Calculated properties

r2SCAN meta-GGA predicts that Ta<sub>2</sub>Co<sub>3</sub>Si [No. 63] has a unit cell volume (Z = 4) of 300.7 Å³. DFT (PBEsol) gives CoNi4 [R-3m] a volume of the conventional unit cell (hexagonal axes) of 155.7 Å³ and a number of formula units Z of 3. HSE06 hybrid DFT gives Zn2SnSiSb2P2 [P1] a unit cell volume of 198.7 Å³ and a number of formula units Z of 1. PET-MAD-S 1.6 (machine-learned potential) predicts that Cd<sub>3</sub>PAs [No. 67] has a unit cell volume (20 atoms) of 495.0 Å³. r²SCAN+rVV10 gives Bi<sub>2</sub>Mg<sub>2</sub>Te<sub>5</sub> [No. 164] a unit cell volume (Z = 1) of 280.9 Å³ and a volume per atom of 31.21 Å³. r2SCAN meta-GGA predicts that PbGe [I-4m2] has a volume of the conventional unit cell of 102.5 Å³ and a number of atoms in the cell of 4. DFT (PBE) gives NaCuMnS<sub>2</sub> [No. 10] a unit cell volume of 181.3 Å³, a number of formula units Z of 2 and a volume per atom of 18.13 Å³. SevenNet-l3i5 (machine-learned potential) gives AlInSc<sub>2</sub>O<sub>6</sub> [No. 146] a volume of the unit cell (hexagonal axes) of 340.4 Å³ and a number of formula units Z of 3.